Calculated properties

Crystal, Symmetry, Functional, Third-law entropy at 298.15 K [J/(mol K)]
PtHg2, #123, DFT-PBEsol, 151.50